Calculated properties

Compound & Space group & Functional & Average volume per atom [Å3/atom] \\
\hline
tetragonal TlCuZnS$_{2}$ & #119 & r²SCAN+rVV10 & 19.7 \\
Ca2BC2N2(CN) & P1 & DFT-r2SCAN & 15.6 \\